[r²SCAN with HSE06 band edges] MgCrO4 in Cmcm, P on Cr's site, in equilibrium with the phases into which the crystal would decompose (remark: further charges may be stable): formation energy with Fermi level at valence band top (charge 0) = 1.63 eV, formation energy with Fermi level at valence band top (charge -1) = 3.62 eV
[DFT (r2SCAN)] Ca1 S4 Ti2 in P-1: volume = 20.3 Å³ per atom
[DFT (r2SCAN)] Mn2Ni3Al in P-3m1: formation energy = -0.42 eV per atom
[r²SCAN+rVV10] Hf2 Mo1 Pt1 Si2 in Pmn21: formation energy = -0.89 eV per atom
[r²SCAN with HSE06 band edges] thortveitite (scandium disilicate), Si vacancy (remark: further charges may be stable): transition level above valence band (+2/+1) = 1.49 eV, transition level below conduction band (+2/+1) = 4.90 eV, transition level above valence band (+1/0) = 2.40 eV, transition level below conduction band (+1/0) = 3.99 eV, transition level above valence band (0/-2) = 3.02 eV, transition level below conduction band (0/-2) = 3.37 eV
[DFT (r2SCAN)] Fr2GeP2 in Ibam: calculated widest gap near the Fermi level = 1.324 eV, calculated gap between filled and empty levels = 1.324 eV
[DFT (r2SCAN)] Ru5 Ti4 Zr1 in P4/mmm: resistivity times mean free path along worst axis = 19.8 ×10⁻¹⁶ Ω m²
[DFT (r2SCAN)] Ca2InTaO6 in P21/c: mean Bader basin volume (Ca) = 11.6 Å³, mean Bader basin volume (In) = 11.3 Å³, mean Bader basin volume (Ta) = 8.9 Å³, mean Bader basin volume (O) = 13.6 Å³
[DFT (r2SCAN)] Ag3 Hf2 in P4/nmm: formation energy = -0.04 eV per atom
[PET-OMAD-S (machine-learned potential)] Mo3 O12 W1 in P1, +3% biaxial strain in the (001) plane: energy relative to the unstrained cell = 2.450 meV/atom, mean in-plane stress, positive in tension = 0.459 GPa
[r²SCAN+rVV10 shifted to the HSE06 gap] Cl6 Fr2 Li1 Tl1 in Fm-3m: refractive index at long wavelengths = 1.85, electronic permittivity = 3.44, refractive index at 589 nm = 1.91, Abbe number = 16, onset of direct absorption at 1 per μm = 3.05 eV, calculated onset above band gap = 0.19 eV
[DFT (r2SCAN)] P2 Sc1 Zr1 in R-3m: resistivity at 300 K = 19.4 μΩ cm
[hybrid DFT (HSE06)] Ga1 K1 O6 Se2 in Pnma: calculated band gap = 5.13 eV
[r²SCAN+rVV10] non-crystalline Si0.59B0.41O1.283N0.341 (remark: a learned potential made the glass): density = 2.201 g/cm³, Young's modulus = 68.606 GPa, mean coordination of the cations = 3.535, mean bond length = 1.562 Å, formation energy = -2.342 eV/atom
[PBEsol+DMFT] TaCoAl5 in P4/mmm: largest lasting moment of a d shell in the paramagnet = 0.009 μB, largest instantaneous moment of a d shell = 1.287 μB, mass enhancement of the quasiparticles = 1.050
[PBEsol+SOC] alpha-TiAu: superconducting temperature at other mu star (0.10) = 0.00 K, superconducting temperature at other mu star (0.16) = 0.00 K
[PET-MAD-S 1.6 (machine-learned potential)] Au2 Cd1 Ge1 S4 in I-42m: volume = 22.5 Å³ per atom
[DFT (r2SCAN)] Co8 Fe2 Mn1 Ni1(010) in Cmm2, 15.7 Å film: work function = 4.46 eV
[DFT (r2SCAN)] Co2 Mn1 S4 in Fd-3m: mean phonon frequency (Co) = 252 cm-1, mean phonon frequency (Mn) = 187 cm-1, mean phonon frequency (S) = 294 cm-1
[DFT (r2SCAN)] Bi2 Pd1 Pt7 Sb2 in I4/mmm: interband ε2 (3 eV) = 12, interband ε2 (5 eV) = 5.7
[DFT (r2SCAN)] La2 Sn1 Zn2 in Cmmm: calculated band gap with spin-orbit coupling = 0.00 eV
[DFT (r2SCAN)] Ge1 Mg1 Pt5 in P4/mmm (remark: metallic, and in good metals electrons carry most of the heat): bulk over shear modulus = 2.56, longitudinal sound speed = 4.36 km/s, transverse sound speed = 2.21 km/s, mean sound speed = 2.48 km/s, Debye temperature = 294 K, minimum lattice thermal conductivity = 0.78 W/(m K)
[DFT (r2SCAN)] Al1 N1 Ti2 in R3m: resistivity from phonons at 300 K (in the basal plane) = 14.73 μΩ cm, resistivity from phonons at 300 K (along c) = 34.78 μΩ cm, electron-phonon coupling constant λ = 0.270, electrons' mean free path at 300 K = 8.061 nm [measured: Al1 N1 Ti2 (211 MAX phase, P63/mmc): resistivity = 34.3 μΩ cm (300 K, sample b, residual resistivity ratio 2.8); Al1 N1 Ti2 (P63/mmc): resistivity = 25 μΩ cm (ceramic)]
[r²SCAN with HSE06 band edges] Nb2O2(SO4)3 in Pna21, Ta on Nb's site, site 4a at 0.06 0.12 0: zero phonon line (electron capture at charge +1) = 3.33 eV, relaxation energy (electron capture at charge +1) = 1.49 eV, mean phonon energy (electron capture at charge +1) = 86 meV, lower bound on the Huang Rhys factor (electron capture at charge +1) = 17.3, classical barrier to nonradiative capture (electron capture at charge +1) = 0.57 eV, emission peak if radiative (electron capture at charge +1) = 1.84 eV